fluorite-type MnF2 | r²SCAN+U | elastic constant C11: 224 GPa | elastic constant C12: 61.9 GPa | elastic constant C44: 20.8 GPa
W3NiP4 (Pm, No. 6) | r²SCAN | elastic constant C44: 96.9 GPa | elastic constant C55: 105 GPa | elastic constant C66: 146 GPa | elastic constant C15: 7.1 GPa | elastic constant C25: -6.1 GPa | elastic constant C35: -5.0 GPa
V2Ni3Pt4 (C2/m, No. 12) | r²SCAN | elastic constant C11: 380 GPa | elastic constant C12: 221 GPa | elastic constant C13: 163 GPa | elastic constant C22: 356 GPa | elastic constant C23: 207 GPa | elastic constant C33: 408 GPa
EuMgPb (Pnma, No. 62) | r²SCAN | elastic constant C44: 34.0 GPa | elastic constant C55: 27.0 GPa | elastic constant C66: 34.5 GPa